First-principles data

Within SevenNet-0 (machine-learned potential), Ga2AlN3 [#119] is found to have a unit cell volume of 136.2 Å³ and a number of atoms in the cell of 12.